{"formula": "TiRh6Ge", "sg": "P4/mmm", "xc": "hybrid DFT (HSE06)", "computed bandgap [eV]": 0.00}
{"formula": "amorphous Ta39Zr38Hf23 oxide", "xc": "r²SCAN+rVV10", "remark": "a learned potential made the glass; this method failed its lab check; its conductivities tend to be low", "Allen-Feldman thermal conductivity at 600 K [W m-1 K-1]": 0.992}
{"formula": "Li₂PaUN₄", "sg": "I-4m2", "xc": "DFT (r2SCAN)", "average Bader volume of Li [Å^3]": 3.6, "average Bader volume of Pa [Å^3]": 17.0, "average Bader volume of U [Å^3]": 16.5, "average Bader volume of N [Å^3]": 17.1}
{"formula": "LaMg₃Pd₂", "sg": "P6/mmm", "xc": "DFT (r2SCAN)", "DOS at EF [per eV per atom]": 0.50}
{"formula": "Mg₄ZnIn₄", "sg": "I4/mmm", "xc": "DFT (r2SCAN)", "absolute value of eQV_zz/h at the zinc nucleus [MHz]": 4.81, "frequency of the uppermost Zn NQR line [MHz]": 1.44, "electric field gradient Vzz at In [×10²¹ V/m²]": 4.09, "EFG asymmetry (In)": 0.07, "absolute value of eQV_zz/h at the indium nucleus [MHz]": 76.3, "frequency of the uppermost In NQR line [MHz]": 12.7}
{"formula": "BaSrZr₂O₆", "sg": "Cmmm", "case": "holes", "xc": "r²SCAN with spin–orbit coupling", "thermoelectric power at 900 K and a carrier density of 1e+18 cm⁻³ [uV/K]": 855, "thermoelectric power at 900 K and a carrier density of 1e+19 cm⁻³ [uV/K]": 657, "thermoelectric power at 900 K and a carrier density of 1e+20 cm⁻³ [uV/K]": 459, "thermoelectric power at 900 K and a carrier density of 1e+21 cm⁻³ [uV/K]": 265}
{"formula": "MoTiCN", "sg": "R3m", "case": "at 7.5 gigapascals", "xc": "DFT (r2SCAN)", "lowest zone-centre optic mode frequency (negative when imaginary) [cm⁻¹]": 170.9}
{"formula": "HfPd₂Si", "sg": "P6₃/mmc", "xc": "LAK", "V/N [Å³ per atom]": 16.8}
{"formula": "Mg₂RhTe", "sg": "Cmcm", "xc": "DFT (r2SCAN)", "reflectance at 450 nm [%]": 34, "reflectance at 550 nm [%]": 36, "reflectance at 633 nm [%]": 36, "reflectance at 650 nm [%]": 36}
{"formula": "FeRh₂Cd", "sg": "Fm-3m", "case": "double counting: fixed, bands: pbesol, kelvin: 600", "xc": "PBEsol+DMFT at 600 K with a fixed double counting", "magnetic-ion contribution to the states at the poorer edge of the DMFT gap (0 if there is no gap or a wide band sets it) [%]": 0.00, "DMFT lasting moment m averaged over the Fe sites [μ_B]": 3.01}
{"formula": "La₂Au₄Zn₃Ga", "sg": "P-4m2", "xc": "DFT (r2SCAN)", "400–700 nm absorption cross section per volume of a sphere in water in the small-particle limit [μm²/μm³]": 26, "700–1350 nm absorption cross section per volume of a sphere in water in the small-particle limit [μm²/μm³]": 4.2}
{"formula": "VCo₂Al₃", "sg": "P4/mmm", "xc": "DFT (r2SCAN)", "largest local spin moment inside an integration sphere [μ_B]": 1.69}
{"formula": "Sr₂Au₃Al₅", "sg": "Ibam", "xc": "DFT (r2SCAN)", "worst-axis ρ0λ [×10⁻¹⁶ Ω m²]": 20.3}
{"formula": "C₁₄H₈Cu₂N₆O", "sg": "C2/c", "case": "F_O center, in equilibrium with the competing phases the host would decompose into", "xc": "r²SCAN+rVV10 with HSE06 band edges", "E_f(q = -1, EF = E_VBM) [eV]": 4.45}
{"formula": "SrCaMgAs₂", "sg": "Cmc2₁", "xc": "r²SCAN+rVV10", "lattice contribution to the thermal conductivity along a at 300 K (Boltzmann transport, r2SCAN functional) [W m-1 K-1]": 3.61, "component of the lattice thermal conductivity tensor along b at 300 K (DFT-r2SCAN, BTE) [W m-1 K-1]": 2.26, "c-axis κ_lat at 300 K from first-principles Boltzmann transport (r²SCAN) [W m-1 K-1]": 2.62, "phonon mean free path at 50% cumulative lattice thermal conductivity at 300 K (BTE, r2SCAN) [nm]": 25.8, "average lattice thermal conductivity κL at 300 K without isotope scattering (Boltzmann transport equation, r2SCAN) [W m-1 K-1]": 2.86, "four-phonon contribution to the total scattering rate of heat-carrying phonons at 300 K (BTE, r2SCAN) [%]": 8.2}
{"formula": "InPuO₄", "sg": "Cmmm", "xc": "DFT (r2SCAN)", "ΔHf [eV per atom]": -2.50}
{"formula": "La₂ZnZrO₆", "sg": "R-3", "xc": "DFT (r2SCAN)", "absolute value of eQV_zz/h at the zinc nucleus [MHz]": 3.95, "frequency of the uppermost Zn NQR line [MHz]": 1.19, "electric field gradient Vzz at Zr [×10²¹ V/m²]": 4.91, "EFG asymmetry (Zr)": 0.00, "absolute value of eQV_zz/h at the zirconium nucleus [MHz]": 20.9, "frequency of the uppermost Zr NQR line [MHz]": 6.27}
{"formula": "SrCd₂Sb₂", "sg": "P-3m1", "xc": "r²SCAN+rVV10", "upper limit of the phonon spectrum [cm⁻¹]": 164, "maximum ωLO(Γ) [cm⁻¹]": 164, "average phonon frequency [cm⁻¹]": 98, "Debye temperature from the mean phonon frequency [K]": 189, "widest gap in the phonon density of states [cm⁻¹]": 0, "zero-point vibrational energy (ZPVE) [meV per atom]": 18.3}
{"formula": "Fe₂AlSi₂", "sg": "P-3m1", "xc": "DFT (PBEsol)", "remark": "without LO-TO splitting", "highest-frequency Γ mode without LO–TO splitting [cm⁻¹]": 446}
{"formula": "AlPO₄", "sg": "Pnma", "xc": "r²SCAN, harmonic", "softest optical mode frequency at the Γ point (r2SCAN, negative for an unstable mode) [cm⁻¹]": 99, "highest Γ-point phonon frequency without LO-TO splitting (r2SCAN) [cm⁻¹]": 1275, "min. cell-doubling phonon freq. (r2SCAN, imaginary as negative) [cm⁻¹]": 74, "largest imaginary phonon frequency (r2SCAN, given as negative, 0 if none) [cm⁻¹]": 0, "maximum phonon energy ħω_max (r²SCAN) [cm⁻¹]": 1284, "average phonon frequency ⟨ω⟩ calculated with r2SCAN [cm⁻¹]": 552}
{"formula": "PbCrOsO6", "sg": "P312", "xc": "DFT (r2SCAN)", "number of 6s electrons per lead atom in filled states": 1.8, "centroid of the occupied Pb 6s PDOS (E_VBM = 0) [eV]": -6.19, "number of 6p electrons per lead atom in filled states": 0.8, "centroid of the occupied Pb 6p PDOS (E_VBM = 0) [eV]": -4.51, "number of 3d electrons per chromium atom in filled states": 4.0, "centroid of the occupied Cr 3d PDOS (E_VBM = 0) [eV]": -2.75}
{"formula": "Ta2Nb9", "sg": "C2/m", "xc": "DFT (r2SCAN)", "Nb–Nb nearest-neighbor distance [Å]": 2.83, "dNN(Ta–Nb) [Å]": 2.84}
{"formula": "Pb₄ZnS₄Se", "sg": "R3m", "xc": "M05", "computed smallest direct gap [eV]": 2.714}
{"formula": "C₁₂H₁₀ClNO₂Ru", "sg": "P-1", "xc": "r²SCAN+rVV10", "second-order elastic constant C24 [GPa]": -4.5, "second-order elastic constant C25 [GPa]": -1.1, "second-order elastic constant C26 [GPa]": 5.3, "second-order elastic constant C34 [GPa]": 0.0, "second-order elastic constant C35 [GPa]": 4.6, "second-order elastic constant C36 [GPa]": -0.8}